When GaPt6Pd2 (#44) is calculated with PET-MAD-S 1.6 (machine-learned potential), the unit cell volume (18 atoms) is 271.1 Å³ and the volume per atom is 15.06 Å³.
We ran GGA-PBEsol on MnRbCsH6 (#216) and found that its unit cell volume is 646.4 Å³ and its number of atoms in the cell is 36.
We ran rev-vdW-DF2 on Hf2N (#166) and found that its volume of the conventional unit cell (hexagonal axes) is 138.6 Å³ and its number of atoms in the cell is 9.
When NiYGeSi (#63) is calculated with PET-OMat-S (machine-learned potential), the conventional cell volume (16 atoms) is 271.8 Å³ and the volume per atom is 16.99 Å³.
We ran r²SCAN on Ag2SiTe2Se (#36) and found that its conventional cell volume is 681.8 Å³ and its number of formula units Z is 4.
We ran r²SCAN on Ba3PbAlF5 (R-3m) and found that its cell volume V (hexagonal axes) is 1350 Å³ and its number of atoms in the cell is 60.
We ran r2SCAN+rVV10 on In2Mg2TlCl7 (#12) and found that its unit cell volume is 621.6 Å³, its number of atoms in the cell is 24 and its volume per atom is 25.90 Å³.
We ran PET-OMat-S (machine-learned potential) on spinel MgV2O4 (Fd-3m) (remark: not the ground state) and found that its cell volume (Z = 8) is 631.1 Å³ and its volume per atom is 11.27 Å³.